NaSi₂BO₆ (space group P4₃, No. 78); GGA-PBEsol; high-frequency dielectric constant: 2.55; lowest optical phonon frequency ω_opt(Γ): 66 cm⁻¹; ω_max(Γ) with LO–TO splitting: 1199 cm⁻¹; Reststrahlen band width (Re ε < 0) within 770–1250 cm⁻¹: 141 cm⁻¹
TlP₆Cl (space group Cm, No. 8); r²SCAN+rVV10; net spin moment: 0.00 μB/atom
TiNbC (space group P3m1, No. 156); LDA+SOC; electronic density of states near the Fermi level (within about 0.2 eV): 0.969 states/eV per atom; mean Fermi velocity ⟨v_F⟩: 2.616 10⁵ m/s
NaBP2O7 (space group Cmce); r²SCAN+rVV10; cell volume per atom: 14.1 Å^3/atom
SrIn₄ (space group I4/mmm, No. 139); GGA-PBEsol (remark: without LO-TO splitting); highest-frequency Γ mode without LO–TO splitting: 177 cm⁻¹
CsPH2 (space group P21); r²SCAN; theoretical smallest direct band-gap energy E_g,dir: 2.41 eV
Ac4Bi3Po (space group I4/mmm); PBEsol with the coupling to phonons; linear specific heat coefficient: 6.74 mJ/(mol K²)
bcc Ta; r²SCAN; electron-phonon coupling constant λ: 1.018; electronic mean free path at T = 300 K: 3.362 nm [lab value: electron–phonon coupling constant 0.69 (empirical, from tunnelling or Tc measurements)]
Pd2Si (space group P-62m); phonons alone in PBEsol, at 300 K; electron λ_mfp(300 K): 9.9 nm
KIrTe₂ (space group R3̄m, No. 166); r²SCAN+rVV10; theoretical density: 7.31 g/cm3; decomposition energy ΔE_d (compound minus competing phases): 44 meV per atom; cohesive energy: 4.00 eV atom⁻¹
Na₂RuONBr₅ (space group Pmn2₁, No. 31), without spin polarization; r²SCAN+rVV10; theoretical density: 3.73 g/cm3; cohesive energy: 3.34 eV atom⁻¹
CrB-type NbB, -1% [010] uniaxial strain; SevenNet-0 (machine-learned potential); lowest Γ-point phonon frequency excluding acoustic modes (imaginary reported as negative): 131.8 cm⁻¹